* ThRuSi$_3$ [I4mm]: DFT (r2SCAN) plasma frequency along the a axis 3.5 eV, c-axis plasma frequency 4.1 eV
* rutile-type iridium oxide: PBEsol with spin–orbit coupling plasma frequency 3.3 eV, ⟨v_F²⟩^(1/2) 0.31 ×10⁶ m/s, spin-summed density of states at the Fermi energy 0.46 per eV per atom, dimensionless electron–phonon coupling (EPC) strength λ 0.18, electron–phonon transport coupling constant λ$_{tr}$ 0.18, phonon energy at which the cumulative transport electron-phonon coupling reaches half its total 70 meV
* Ti$_5$As$_3$ [Pnma]: DFT-PBEsol plasma frequency along the a axis 1.6 eV, plasma frequency along the b axis 1.6 eV, c-axis plasma frequency 1.5 eV
* YZnSn [P63/mmc]: PBEsol with spin–orbit coupling plasma frequency 2.6 eV, ⟨v_F²⟩^(1/2) 0.58 ×10⁶ m/s, logarithmic average phonon frequency ω$_{log}$ 14 meV, λ-weighted rms phonon frequency √⟨ω²⟩ 17 meV, EPC constant λ × second moment of the phonon energy ⟨ω²⟩ 35 meV², λ-weighted median phonon energy 16 meV